Simulation summary

CrP₂Se₆ (space group R3), T = 300 K by r²SCAN+rVV10 → third- to second-order force ratio F3/F2 in percent at classical thermal displacements 19, percent of heat-carrying phonon scattering due to four-phonon processes 6, percent of lattice heat conduction due to interband phonon tunneling 2
Ca₂PdPt₃Zn₄ (space group P4̄m2) by DFT-r2SCAN → Re(ε) at 633 nm -9.4, Im(ε) at 633 nm 19
PrCuGe₂ (space group Cmcm) by DFT-r2SCAN → incompressibility 92 GPa
Bi₃FeO₇ (space group P2₁), T = 600 K by r²SCAN+U → third- to second-order force ratio F3/F2 in percent at classical thermal displacements 22, percent of heat-carrying phonon scattering due to four-phonon processes 13, percent of lattice heat conduction due to interband phonon tunneling 45